orthorhombic La2NiAs in Pnma, #62 by DFT-r2SCAN -> volume of the conventional unit cell (Z = 4) 397.0 Å³, volume per atom 24.82 Å³
orthorhombic In3GaP3Sb in Amm2, #38 by DFT-HSE06 -> volume of the conventional unit cell 422.8 Å³, number of formula units Z 2, volume per atom 26.42 Å³
trigonal SnGe5Te3 in P3m1, #156 by r2SCAN+rVV10 -> cell volume V 247.6 Å³, number of formula units Z 1
cubic Lu4NiGa12 in Im-3m, #229 by DFT-r2SCAN -> unit cell volume 590.9 Å³, number of atoms in the cell 34
rock-salt RbF in Fm-3m by DFT-PBE -> unit cell volume (8 atoms) 189.2 Å³, volume per atom 23.65 Å³
triclinic Ba3Mn3N5 in P-1, #2 by DFT-r2SCAN -> unit-cell volume 375.3 Å³, number of formula units Z 2
triclinic C12H14ClNO2S in P-1, #2 by r2SCAN+rVV10 -> cell volume 617.5 Å³, number of atoms in the cell 62
rhombohedral PdPtAuB in R3m, #160 by DFT-r2SCAN -> volume of the unit cell (hexagonal axes, 12 atoms) 173.0 Å³